First-principles data

We ran r²SCAN on Na2La4Ta2S11O [P1] (at 3 GPa) (remark: without LO-TO splitting) and found that its ω_max(Γ) is 647 cm⁻¹. When Sc2ZrGa [P4/mmm] is calculated with r²SCAN, the density of states at the Fermi level is 0.84 per eV per atom. We ran r²SCAN on YWB4 [Pbam] (temperature: 300) and found that its κL along c at room temperature (r2SCAN-BTE) is 55.40 W m-1 K-1. We ran r²SCAN on RbLiO [Pnma] and found that its lattice vibrational free energy at 50 K is 51 meV/atom, its lattice vibrational free energy at 100 K is 47 meV/atom, its lattice vibrational free energy at 200 K is 31 meV/atom, its lattice vibrational free energy at 298 K is 6 meV/atom, its lattice vibrational free energy at 600 K is -110 meV/atom and its lattice vibrational free energy at 1000 K is -319 meV/atom. We ran r2SCAN+U and HSE06 on Sr2FeSbO6 [I4/m] (remark: has imaginary modes) and found that its static k value is 21.6. We ran r²SCAN on MgMn3Ru3P4 [P-6m2] and found that its largest local spin moment inside an integration sphere is 3.15 Bohr magnetons. We ran HSE on Sn2HfO4 [P42/mbc] and found that its ΔHf is -2.21 eV per atom. When ErCoC [P42/mmc] (+0.8% uniaxial strain along [100]) is calculated with HSE, the density of states N(E) averaged over approximately EF ± 0.2 eV is 0.213 states/eV per atom, the degree of spin polarisation around EF is 27.86 % and the largest local magnetic moment (spin contribution) is 2.971 Bohr magnetons. When BaCu2GeSeS3 [P1] is calculated with r²SCAN, the main component Vzz of the EFG tensor at Ba is 5.72 ×10²¹ V/m², the Ba quadrupolar asymmetry parameter ηQ is 0.53, the magnitude of the Ba quadrupole coupling constant is 32.7 MHz, the frequency of the uppermost Ba NQR line is 17.1 MHz, the main component Vzz of the EFG tensor at Ge is 1.12 ×10²¹ V/m² and the Ge quadrupolar asymmetry parameter ηQ is 0.57. When RhIrPt2 [P4/nmm] is calculated with r²SCAN, the density of states at the Fermi level is 1.22 per eV per atom. When CdRhF6 [R-3] is calculated with r²SCAN, the Cd RMS displacement per axis at 0 K is 0.044 angstrom, the Rh RMS displacement per axis at 0 K is 0.037 angstrom and the F RMS displacement per axis at 0 K is 0.069 angstrom. We ran GGA-PBE on W [Im-3m] and found that its vL is 5.17 km/s, its S-wave velocity VS is 2.82 km/s and its Debye temperature is 370 K. As measured, it has a longitudinal speed of sound of 5.41 km/s (bulk (plate) velocity, drawn), a transverse speed of sound of 2.9 km/s and a Debye temperature of 400 K (low-temperature value). When Ba4PtAg2 [C2/m] is calculated with r²SCAN, the R at λ = 450 nm is 43 %, the R at λ = 550 nm is 51 %, the R at λ = 633 nm is 53 % and the R at λ = 650 nm is 53 %. When Ta6MnGa2 [P-62m] is calculated with r²SCAN, the (ρλ)_max (worst transport axis) is 44.7 ×10⁻¹⁶ Ω m². We ran HSE on a vacant silicon site adjacent to an aluminum-on-silicon substitution in 3C-SiC [F-43m] (remark: Al_Si–v_Si(+1) can rearrange into a lower defect; Al_Si–v_Si can rearrange into a lower defect; Al_Si(0) may not be converged; v_Si(+1) can rearrange into a lower defect; v_Si can rearrange into a lower defect) and found that its pair binding energy for Al_Si^0 + Va_Si^+1 -> (Al_Si-Va_Si)^+1 (positive = bound) is 0.34 eV. When NbW4RuC6 [P-6m2] is calculated with PET-OMat-S (machine-learned potential) (remark: without LO-TO splitting), the ω_max(Γ) is 734 cm⁻¹. When the (110) surface of Y2AgSe [Cmcm] (7.8 Å film) is calculated with GGA-PBEsol, the workfunction is 2.96 eV. We ran GGA-PBEsol on Lu2BiAsO8 [C2] and found that its volume is 12.0 Å^3/atom. When PdC4N2H6Br2 [P21/c] is calculated with HSE, the calculated minimum direct band gap is 3.62 eV and the calculated Eg (with SOC) is 3.55 eV. We ran r2SCAN+rVV10 on Au3Bi2Sb [Cmcm] and found that its R at λ = 450 nm is 55 %, its R at λ = 550 nm is 61 %, its R at λ = 633 nm is 65 % and its R at λ = 650 nm is 67 %. When BaHfSe3 [P63/mmc] is calculated with r2SCAN+rVV10, the density of states at the Fermi level is 0.016 per eV per atom. When Cu2MgSn3S8 [R-3m] is calculated with r²SCAN, the E_above_hull is 0.0 meV/atom, the cohesive energy per atom is 3.72 eV per atom, the density ρ is 4.46 g/cm3 and the ΔHf (incl. SOC) is -0.654 eV per atom. When Cu2MgSn3S8 (cubic, Fd-3m) is measured, the density is 4.49 g/cm³ (powder, calculated from lattice parameters, X-ray). When Sr4MgFe2O6S2 [P-4m2] is calculated with r²SCAN, the main component Vzz of the EFG tensor at Mg is -0.44 ×10²¹ V/m², the Mg quadrupolar asymmetry parameter ηQ is 0.00, the magnitude of the Mg quadrupole coupling constant is 2.14 MHz, the frequency of the uppermost Mg NQR line is 0.642 MHz, the main component Vzz of the EFG tensor at Fe is 3.64 ×10²¹ V/m² and the Fe quadrupolar asymmetry parameter ηQ is 0.08. We ran GGA-PBEsol on LuAlB2O6 [R-3] and found that its polycrystalline shear modulus in the Voigt-Reuss-Hill approximation is 92.29 GPa, its polycrystalline Young's modulus (Hill) is 237.1 GPa, its stiffness matrix element C11 is 386.6 GPa, its stiffness matrix element C12 is 132.4 GPa and its stiffness matrix element C13 is 109.9 GPa.